Calculated properties

r2SCAN predicts that Mg2In3CrS8 (space group R-3m) has a volume per atom of 21.6 A^3/atom.

r2SCAN gives monoclinic Zr3O3N2 (space group No. 15) a volume per atom of 12.7 A^3/atom.